Calculated properties

## Ga2CuTi(100) surface (space group #123), terminated by CuGa over TiGa
DFT-r2SCAN results
work function: 4.3 eV

## Pt6Ni26Ge30BAs(001) surface (space group #6), no spin
DFT-r2SCAN results
surface energy: 1.3 J/m²

## L12 Al3Ti (space group #221)
DFT-r2SCAN results
formation energy: -0.4 eV per atom
expt.: Al3Ti (I4/mmm): formation enthalpy -35 kcal/mol (298 K)

## RuY3Br3 (space group #11)
r²SCAN+rVV10 results
wavelength (dip in reflectance): 440 nm
reflectance (dip in reflectance): 26 %